First-principles data

YInF6 (#225), indium on the yttrium site; r²SCAN with HSE06 band edges; transition level above valence band (0/-1) 7.71 eV; transition level below conduction band (0/-1) 0.58 eV
UOSe (#129); HSE06; theoretical least direct gap 0.71 eV
PtS (#84), mobile electrons; HSE06 + spin-orbit coupling; Seebeck coefficient at 600 K (doping 1e+18 per cm³) -558 μV/K; Seebeck coefficient at 600 K (doping 1e+19 per cm³) -360 μV/K; Seebeck coefficient at 600 K (doping 1e+20 per cm³) -176 μV/K; Seebeck coefficient at 600 K (doping 1e+21 per cm³) -83 μV/K
IrP2 (#14), valence-band holes; HSE06 + spin-orbit coupling; Seebeck coefficient at 600 K (doping 1e+18 per cm³) 597 μV/K; Seebeck coefficient at 600 K (doping 1e+19 per cm³) 402 μV/K; Seebeck coefficient at 600 K (doping 1e+20 per cm³) 226 μV/K; Seebeck coefficient at 600 K (doping 1e+21 per cm³) 97 μV/K
BaRh2Ge2 (I4/mmm); r²SCAN + spin-orbit coupling (remark: The undoped crystal's own electrons and holes change the coefficient by 10 μV/K or more up to 10²¹ per cm³ at 300 K, up to 10²¹ at 600 K and up to 10²¹ at 900 K, and the second set's often at heavier doping and lower temperature too. Those values, of which some even have their sign reversed, hang on the overlap, and on giving electrons and holes the same relaxation time. HSE06 gives these bands no gap); undoped conductivity over relaxation time (300 K) 200 ×10¹⁸ per Ω m s; undoped conductivity over relaxation time (600 K) 210 ×10¹⁸ per Ω m s; undoped conductivity over relaxation time (900 K) 210 ×10¹⁸ per Ω m s
Bi3O3S (#148); r²SCAN; density 8.31 g/cm³; energy above competing phases 124 meV/atom; cohesive energy 3.54 eV/atom; states at Fermi level 0.25 per eV per atom
Ba3Ta2Se8 (#3); HSE06; theoretical band gap 1.0 eV
LaPdZnGe2 (#119); optPBE-vdW; density of states within about 0.4 eV of the Fermi level 0.271 states/eV per atom
TlHfPS5 (#2); r²SCAN+rVV10; electrons per atom (filled shells, Tl 6s) 2.0; band centre from the valence band top (filled shells, Tl 6s) -3.63 eV; electrons per atom (filled shells, Tl 6p) 0.8; electrons per atom (filled shells, Hf 5d) 2.6; electrons per atom (filled shells, P 3p) 2.8; electrons per atom (filled shells, S 3p) 4.5
Ca2LaNi4Ga2 (#12); r²SCAN; resistivity times mean free path along worst axis 25.8 ×10⁻¹⁶ Ω m²
Ca3Ag4Al2 (C2/m); r²SCAN; states at the Fermi level per eV per atom of its element (Ca 3d) 0.46; states at the Fermi level per eV per atom of its element (Ag 4d) 0.049; states at the Fermi level per eV per atom of its element (Al 3p) 0.88
BiSnMoO6 (#102); r²SCAN+U; hole mass (in the ab plane) 3.3 m_e; hole mass (along c) 0.72 m_e
Sr12Al14O33 (#1); HSE06; theoretical band gap 4.1 eV
SrBeAsH (#156); r²SCAN; electrons per atom (filled shells, As 4s) 1.4; band centre from the valence band top (filled shells, As 4s) -10.25 eV; electrons per atom (filled shells, As 4p) 4.2; band centre from the valence band top (filled shells, As 4p) -1.90 eV; electrons per atom (filled shells, H 1s) 1.3; band centre from the valence band top (filled shells, H 1s) -4.46 eV
HgCd2Te2Se (#36); HSE06 + spin-orbit coupling; undoped Seebeck coefficient (600 K) -528 μV/K; undoped Seebeck coefficient (900 K) -350 μV/K
KNa(OH)2 (#11); HSE06; theoretical band gap 5.1 eV
CdPtRh2O6 (Cmmm); r²SCAN; sizes of spin moments (with spin-orbit coupling, Pt) 0.18 μB; sizes of spin moments (with spin-orbit coupling, Rh) 0.31 μB; net spin moment (with spin-orbit coupling) 1.52 μB per formula unit
MnPd5Sn (P4/mmm); r²SCAN; log moment slope with log volume 0.20; hydrostatic bulk modulus 144 GPa
cotunnite-type CaH2 (Pnma), Fe on Ca's site, in the growth that favours it most; r²SCAN with HSE06 band edges (remark: further charges may be stable); formation energy with Fermi level in mid gap 3.14 eV
BaTb2S4 (#62), substitutional zirconium on the terbium site, Wyckoff position 4c at (0.08, 0.25, 0.9), growth conditions giving the defect its lowest formation energy; r²SCAN+rVV10 with HSE06 band edges (remark: further charges may be stable); formation energy with Fermi level at valence band top (charge +1) -1.94 eV; formation energy with Fermi level at valence band top (charge 0) 0.33 eV; formation energy with Fermi level at valence band top (charge -1) 3.58 eV
LiBrO4·H2O (#15); r²SCAN; electron Frohlich coupling 3.27; electron polaron binding 212 meV; electron polaron mass 1.8 m_e; mean longitudinal polar phonon 62 meV
WMoCuPt (#47); PET-OMAD-S (machine-learned potential); lowest optical phonon at the zone centre (negative if imaginary) 101.8 cm⁻¹
Pd(111)/Al2O3(100) (β-gallia structure) interface; r²SCAN+rVV10 with HSE06 band edges; electron barrier 3.28 eV
GaAlP2S8 (#16); r²SCAN+rVV10; elastic constant (C11) 68.5 GPa; elastic constant (C12) -0.5 GPa; elastic constant (C13) 7.6 GPa; elastic constant (C22) 71.2 GPa; elastic constant (C23) 6.9 GPa; elastic constant (C33) 11.9 GPa